Calculated properties

| formula | space group | system | functional | remark | result | expt. |
|---|---|---|---|---|---|---|
| tetragonal HfCo3Zn2 | P4/mmm, #123 | using the VCo3Zn2 cell parameters | r2SCAN | - | density of states within about 0.2 eV of the Fermi energy 0.440 states/eV per atom | - |
| orthorhombic HfTaNbC2 | Imm2, #44 | -2% (001) biaxial strain | PBEsol | - | density of states within about 0.2 eV of the Fermi energy 0.282 states/eV per atom; ΔE vs. the undeformed cell 19.16 meV per atom; direction-averaged in-plane stress σ_ip (positive for tension) -11.75 GPa | - |
| cubic AuRh7 | Fm-3m, #225 | +2.4% uniaxial deformation along [110], cell otherwise fixed | PBEsol | - | density of states within about 0.2 eV of the Fermi energy 1.687 states/eV per atom; ΔE vs. the undeformed cell 10.97 meV per atom; uniaxial stress σ (positive in tension) 9.939 GPa | - |
| orthorhombic SrZnGa2Sn | Imm2, #44 | - | HSE06 | - | density of states within about 0.2 eV of the Fermi energy 0.156 states/eV per atom | - |
| PbGe3 | P-4m2 | +1% biaxial strain in the (110) plane, other dimensions held | BLYP | - | density of states within about 0.2 eV of the Fermi energy 0.211 states/eV per atom; average Fermi velocity 5.734 10⁵ m/s; ΔE vs. the undeformed cell 1.432 meV per atom; direction-averaged in-plane stress σ_ip (positive for tension) 0.690 GPa | - |
| B2 MnPd | Pm-3m | +2% biaxial strain in the (110) plane | LDA | not the ground state | density of states within about 0.2 eV of the Fermi energy 0.672 states/eV per atom; spin polarisation in the vicinity of the Fermi level -59.63 %; largest local magnetic moment (spin contribution) 3.712 μ_B; direction-averaged in-plane stress σ_ip (positive for tension) 4.893 GPa | unstrained MnPd (CuAuI type, P4/mmm): ordered moment 4.4 μB (for Mn, 298 K, neutron diffraction) |
| Rh5Al3 | Cmmm | +1% biaxial strain in the (010) plane | r2SCAN+SOC | - | density of states within about 0.2 eV of the Fermi energy 0.552 states/eV per atom | - |
| MnP-type PdGe | Pnma | -1.2% biaxial strain in the (001) plane | PBEsol | - | density of states within about 0.2 eV of the Fermi energy 0.253 states/eV per atom; ΔE vs. the undeformed cell 2.881 meV per atom; direction-averaged in-plane stress σ_ip (positive for tension) -2.363 GPa | - |
| trigonal AuPbBi | P3m1, #156 | - | MS0 | - | density of states within about 0.2 eV of the Fermi energy 0.439 states/eV per atom; average Fermi velocity 9.745 10⁵ m/s | - |
| rhombohedral TiV2C2 | R-3m, #166 | - | TPSS | - | density of states within about 0.2 eV of the Fermi energy 0.351 states/eV per atom | - |
| rock-salt zirconium nitride | - | - | LAK | - | density of states within about 0.2 eV of the Fermi energy 0.334 states/eV per atom; average Fermi velocity 10.21 10⁵ m/s | - |
| tetragonal Pd2CuSn | P4/mmm, #123 | external pressure of 4 GPa | HSE06 | - | density of states within about 0.2 eV of the Fermi energy 0.321 states/eV per atom; average Fermi velocity 8.577 10⁵ m/s | - |
| cubic BaYPt4 | F-43m, #216 | - | PBEsol | - | density of states within about 0.2 eV of the Fermi energy 0.691 states/eV per atom; G_H 59.94 GPa; Young's modulus (Voigt–Reuss–Hill average) 159.8 GPa; c11 221.1 GPa; c12 127.8 GPa; c44 70.93 GPa | - |
| HfGeW2Si2 | Amm2 | - | TM | - | density of states within about 0.2 eV of the Fermi energy 0.452 states/eV per atom | - |
| cubic ZrCuZn2 | F-43m, #216 | - | vdW-DF3-opt1 | - | density of states within about 0.2 eV of the Fermi energy 0.346 states/eV per atom; average Fermi velocity 6.550 10⁵ m/s | - |
| orthorhombic In3S4 | Cmmm, #65 | - | BEEF-vdW | - | density of states within about 0.2 eV of the Fermi energy 0.146 states/eV per atom | - |